r²SCAN+SOC predicts that orthorhombic titanium zirconium bismuth antimonide Ti2Zr2BiSb (space group #63) has a density of states within about 0.4 eV of the Fermi energy of 0.937 states/eV per atom.
PBEsol predicts that a neutral vacancy on the titanium sublattice (V_Ti) (14-fold site) in monoclinic titanium platinum silicide Ti3Pt4Si4 (space group #12) (33-atom simulation cell) has a density of states within about 0.4 eV of the Fermi energy of 0.481 states/eV per atom.
r²SCAN-L predicts that a neutral molybdenum self-interstitial (Mo_i) in orthorhombic tungsten molybdenum vanadium selenide WMo2VSe8 (space group #25) (24-atom simulation cell) (remark: doubtful: the cells may differ in a second way, such as a distortion that only some of them made, so their differences needn't come from the stated change) has a density of states within about 0.4 eV of the Fermi energy of 0.246 states/eV per atom.
PBEsol gives an iron atom occupying a cobalt lattice site (Fe_Co) (next to 2 Co, 4 Cr and 6 Hf) in orthorhombic intermetallic HfCrCo (space group #38) (1/12 substitution) a density of states within about 0.4 eV of the Fermi energy of 1.107 states/eV per atom.
HSE12s gives hexagonal strontium nickel copper antimonide Sr2NiCuSb2 (space group #187) (remark: doubtful) a density of states within about 0.4 eV of the Fermi energy of 0.230 states/eV per atom.
HSEsol gives tetragonal intermetallic Hf2Sn (space group #139) a density of states within about 0.4 eV of the Fermi energy of 0.393 states/eV per atom.
r²SCAN+rVV10 gives a neutral vacancy on the tantalum sublattice (V_Ta) in trigonal barium scandium tantalum oxide Ba3ScTa2O9 (space group #164) (30-atom simulation cell) a density of states within about 0.4 eV of the Fermi energy of 0.621 states/eV per atom.
HSE12s predicts that CuAu-I-type MnPd (uniaxial strain ∥ [110]: -2.25%) has a density of states within about 0.4 eV of the Fermi energy of 0.324 states/eV per atom, a maximum zone-centre vibrational frequency of the computational cell of 209.3 cm-1, a largest single-site spin moment (m_max) of 4.637 μ_B, an elastic strain energy of 3.791 meV atom⁻¹ and a uniaxial normal stress (compression negative) of -3.393 GPa. As measured, unstrained MnPd (CuAuI type, P4/mmm) has an ordered moment of 4.4 μB (for Mn, 298 K, neutron diffraction).
r²SCAN+rVV10 gives Sb substituting for Ti in TiSnS2Se2 (space group Imm2) (1 in 6) a density of states within about 0.4 eV of the Fermi energy of 0.247 states/eV per atom.
AM05 gives a zirconium atom occupying an aluminum lattice site (Zr_Al) in B2 RuAl (space group #221) (1/16 substitution) a density of states within about 0.4 eV of the Fermi energy of 0.761 states/eV per atom.
PBEsol gives a neutral vacancy on the mercury sublattice (V_Hg) in rhombohedral mercury rhodium fluoride HgRhF6 (space group #148) (32-atom simulation cell) a density of states within about 0.4 eV of the Fermi energy of 0.494 states/eV per atom, a degree of spin polarisation around EF of -76.63 %, a net magnetic moment of the simulation cell (spin only) of 6 μ_B and a largest single-site spin moment (m_max) of 0.851 μ_B.
r²SCAN+D3(BJ) predicts that tetragonal Fe8S4TeSe3 (space group #107) (uniaxial strain ∥ [100]: +3.6%) has a density of states within about 0.4 eV of the Fermi energy of 0.635 states/eV per atom, an elastic strain energy of 6.445 meV atom⁻¹ and a uniaxial normal stress (compression negative) of 3.493 GPa.
LDA predicts that hexagonal Mo3As2P (space group #190) has a density of states within about 0.4 eV of the Fermi energy of 0.423 states/eV per atom, a maximum zone-centre vibrational frequency of the computational cell of 379.0 cm-1 and an enthalpy of mixing ΔH_mix from the P-6m2 end members MoP and MoAs of 21.59 meV atom⁻¹.
TM gives MgZr6Bi2 (space group P31m) a density of states within about 0.4 eV of the Fermi energy of 0.808 states/eV per atom.
vdW-DF3-opt2 predicts that a neutral H interstitial in GeSiC (space group P1) (48-atom cell) has a density of states within about 0.4 eV of the Fermi energy of 0.107 states/eV per atom.
r²SCAN+D3(BJ)-ATM+SOC gives AgInBi (space group F-43m) a density of states within about 0.4 eV of the Fermi energy of 0.455 states/eV per atom.
OFR2 predicts that Fe13Sn3 (space group Pm-3m) has a density of states within about 0.4 eV of the Fermi energy of 0.778 states/eV per atom, a degree of spin polarisation around EF of -28.83 % and a largest single-site spin moment (m_max) of 2.680 μ_B.
r²SCAN predicts that Al substituting for Co in MnFe2Co2Ni7 (space group P4/mmm) (1 in 8) has a density of states within about 0.4 eV of the Fermi energy of 0.585 states/eV per atom, a degree of spin polarisation around EF of -47.98 %, a net magnetic moment of the simulation cell (spin only) of 67.97 μ_B and a largest single-site spin moment (m_max) of 3.578 μ_B.
LDA gives a neutral interstitial hydrogen atom (H_i) in tetragonal intermetallic Zr5Ag (space group #123) (24-atom simulation cell) a density of states within about 0.4 eV of the Fermi energy of 1.073 states/eV per atom.
PBEsol+SOC gives tetragonal calcium nickel phosphide CaNi2P2 (space group #139) a density of states within about 0.4 eV of the Fermi energy of 0.496 states/eV per atom.
SOGGA predicts that Co4Ni4N (space group Pmm2) (2 + 2 superlattice) has a density of states within about 0.4 eV of the Fermi energy of 1.244 states/eV per atom, a degree of spin polarisation around EF of -51.99 % and a largest single-site spin moment (m_max) of 1.882 μ_B.
r²SCAN predicts that tetragonal intermetallic FeIr3 (space group #123) ((110) biaxial strain, ε = +1.2%) has a density of states within about 0.4 eV of the Fermi energy of 0.937 states/eV per atom, a maximum zone-centre vibrational frequency of the computational cell of 214.7 cm-1, a largest single-site spin moment (m_max) of 3.258 μ_B, an elastic strain energy of 7.688 meV atom⁻¹ and an average in-plane normal stress (+ tensile, − compressive) of 7.217 GPa.
HSE06 predicts that a ruthenium atom occupying a germanium lattice site (Ru_Ge) in A15 V3Ge (space group #223) (1/8 substitution) has a density of states within about 0.4 eV of the Fermi energy of 0.747 states/eV per atom.
vdW-DF2 gives monoclinic intermetallic MgAgZn4Al6 (space group #12) a density of states within about 0.4 eV of the Fermi energy of 0.361 states/eV per atom.